tetragonal YVAs2 (P4/mmm) by LDA → net magnetisation per formula unit 0.00 μB
orthorhombic Cs2Au2ICl5 (Cmmm) by r²SCAN+rVV10 → net magnetisation per formula unit 0.00 μB
orthorhombic La2Zn3P4 (Pmn21) by r²SCAN+rVV10 → net magnetisation per formula unit 0.00 μB
LaInTe2 (R-3m) by r²SCAN → net magnetisation per formula unit 0.00 μB
orthorhombic perovskite LaScO3 by r²SCAN → net magnetisation per formula unit 0.00 μB
cubic Zn8TeSe7 (F-43m) by HSE → net magnetisation per formula unit 0.00 μB
monoclinic HgCo3Si4O11Cl2 (Cm) by r²SCAN+U+rVV10 (remark: the magnetic order is undecided) → net magnetisation per formula unit 9.00 μB
orthorhombic RuTaO4 (Cmmm) by r²SCAN (remark: the magnetic order is undecided) → net magnetisation per formula unit 1.03 μB
CuSiF6 (R-3) by OFR2 (remark: another spin order may be lower) → net magnetisation per formula unit 1.00 μB
orthorhombic CoCdO3 (Pnma) by LAK (remark: other calculations of this phase find no net moment) → net magnetisation per formula unit 2.90 μB
orthorhombic MgPtAu4 (Amm2) by r²SCAN → net magnetisation per formula unit 0.00 μB
TaCN3 (Pnma) by r²SCAN+rVV10 → net magnetisation per formula unit 0.00 μB
tetragonal La3Ni4Ge2Si2 (I4/mmm) by r²SCAN+rVV10 → net magnetisation per formula unit 0.00 μB
orthorhombic SrCa2BiN3 (Cmm2) by r²SCAN (remark: the magnetic order is undecided) → net magnetisation per formula unit 0.10 μB
tetragonal Mn3Al5 (I4/mmm) by r²SCAN → net magnetisation per formula unit 2.79 μB
triclinic Ca3Fe3N5 (P-1) by r²SCAN → net magnetisation per formula unit 0.00 μB
filled skutterudite CeFe4P12 (Im-3) by BEEF-vdW → net magnetisation per formula unit 0.00 μB
FeGa (P6/mmm) by r²SCAN+rVV10 (remark: other calculations of this phase find no net moment) → net magnetisation per formula unit 1.99 μB
CoPtCu4 (P-3m1) by HSE (remark: another spin order may be lower) → net magnetisation per formula unit 1.99 μB
orthorhombic PbDy2S4 (Pnma) by HSE (remark: 4f moments left out) → net magnetisation per formula unit 0.00 μB
monoclinic CaV2O6 (C2/m) by HSEsol → net magnetisation per formula unit 0.00 μB
orthorhombic Eu2SrNi6As6 (Immm) by PBE+U (remark: another spin order may be lower) → net magnetisation per formula unit 14.08 μB
rhombohedral FePd (R-3m) by GGA-PBEsol → net magnetisation per formula unit 3.19 μB
monoclinic BaNi4Se6 (C2/m) by r²SCAN → net magnetisation per formula unit 0.00 μB
orthorhombic MnFeCoNi5 (Pmm2) by GGA-PBE (remark: another spin order may be lower) → net magnetisation per formula unit 10.69 μB
orthorhombic Li2InNiF8 (Cmmm) by r²SCAN (remark: another spin order may be lower) → net magnetisation per formula unit 1.00 μB
tetragonal ZrH2 by GGA-PBE → net magnetisation per formula unit 0.00 μB
wolframite NiWO4 by PBE+U (remark: in its own antiferromagnetic order) → net magnetisation per formula unit 0.00 μB
orthorhombic Li2SiO3 (Cmc21) by HSE → net magnetisation per formula unit 0.00 μB
orthorhombic NaAuIn3Pb (Cmcm) by r²SCAN → net magnetisation per formula unit 0.00 μB
β-CuSCN (R3m) by HSE → net magnetisation per formula unit 0.00 μB
PaAsSe (P4/nmm) by WC (remark: doubtful) → net magnetisation per formula unit 0.34 μB